InZn4Ca5 in No. 123 was studied in DFT (r2SCAN), where its resistivity times mean free path along worst axis equals 14.7 ×10⁻¹⁶ Ω m².
Within r²SCAN+rVV10, Bi2GaIn6 in No. 12 is found to have a resistivity times mean free path along worst axis of 17.0 ×10⁻¹⁶ Ω m².